DFT results

r²SCAN run on Ac7Pt5Tl [Cmcm, orthorhombic] finished: unit-cell volume = 1712 Å³, number of formula units Z = 4, volume per atom = 32.92 Å³
r²SCAN run on Hf4FeC3 [P6_3/mmc, hexagonal] finished: unit-cell volume = 222.2 Å³, number of atoms in the cell = 16
rev-vdW-DF2 run on Au2Ga2S3Se [R3m] finished: unit-cell volume (hexagonal axes) = 578.0 Å³, number of atoms in the cell = 24, volume per atom = 24.08 Å³
GGA-PBEsol run on Co3Au7 [C2/m, monoclinic] finished: unit-cell volume = 306.2 Å³, number of atoms in the cell = 20
LDA run on Ru2AlGe [P4/mmm, tetragonal] finished: unit-cell volume (Z = 1) = 51.73 Å³
rVV10 run on HfWS2Te2 [P3m1, trigonal] finished: unit-cell volume (Z = 1) = 148.7 Å³, volume per atom = 24.79 Å³
GGA-PBE run on half-Heusler ScAuSn [F-43m] finished: unit-cell volume = 276.2 Å³, number of atoms in the cell = 12, volume per atom = 23.02 Å³
SevenNet-0 (machine-learned potential) run on Ni2HfGe2 [P4/nmm, tetragonal] finished: unit-cell volume = 146.9 Å³, number of atoms in the cell = 10, volume per atom = 14.69 Å³
r²SCAN run on La8AgGa2 [C2/m, monoclinic] finished: unit-cell volume = 690.0 Å³, number of atoms in the cell = 22
r²SCAN+rVV10 run on Tm2Te3 [Fddd] finished: unit-cell volume = 2642 Å³, number of atoms in the cell = 80, volume per atom = 33.03 Å³
GGA-PBEsol run on Cs3Na6SbAs2O12 [I222, orthorhombic] finished: unit-cell volume = 828.3 Å³, number of atoms in the cell = 48
r²SCAN+SOC run on LaAgIn2 [R3m, rhombohedral] finished: unit-cell volume (hexagonal axes, 12 atoms) = 301.2 Å³, volume per atom = 25.10 Å³